DFT results

At the DFT-r2SCAN level, Pd₆GeSb₂ (#189) shows a quadrupole coupling size (Sb) of 167 MHz and a highest NQR line (Sb) of 50.0 MHz.
At the DFT-HSE06 level, Ti2ZnAl (P4/mmm) (remark: doubtful: it includes the strain energy of another functional's geometry) shows a formation energy of -0.30 eV per atom.
According to DFT-PBEsol, La₂ScAlO₆ (#148) (remark: doubtful) has an electron effective mass of 2.36 electron masses.
At the AM05 level, the point defect V_Zr× in HfZr₂Pt₄Sb₄ (#121) (33 atoms per supercell, pure elements as reference) (remark: doubtful: it includes the strain energy of another functional's geometry) shows a formation energy of 4.29 eV.
At the DFT-r2SCAN level, C5A3 (pentacalcium trialuminate) shows a computed band gap of 4.99 eV.
According to WC, the point defect Seᵢ× in Zn₂SSe (#8) (24 atoms per supercell, pure elements as reference) (remark: doubtful: it includes the strain energy of another functional's geometry) has a formation energy of 2.65 eV.
At the SevenNet-0 (machine-learned potential) level, Ca₂VRh₃ (#166) shows a bulk modulus of 113 GPa.
At the r2SCAN+rVV10 level, C₁₂H₁₂GdNaO₁₂ (#20) shows a mean Bader charge (Na) of 0.91 e, a mean Bader charge (Gd) of 2.27 e, a mean Bader charge (H) of 0.36 e, a mean Bader charge (C) of 0.64 e and a mean Bader charge (O) of -1.27 e.
At the DFT (LDA) level, La4SnPbO10 (P2/m) (+4.5% uniaxial strain along [010], other dimensions held) shows a hole mass (harmonic mean over directions) of 1.035 m_e.
At the DFT-r2SCAN level, the TiNbRu₂ (021) surface (#65) shows a surface energy of 2.56 J/m².
According to DFT (LDA), Sr₃OSe₂ (#164) (remark: doubtful: it includes the strain energy of another functional's geometry) has a formation energy of -2.27 eV per atom.
According to r2SCAN+U, Fr₂Ti₂O₅ (#12) (evaluated at temperature T = 600 K) has a median speed (heat carriers along the worst direction) of 1.5 km/s and a median lifetime (heat carriers along the worst direction) of 5.4 ps.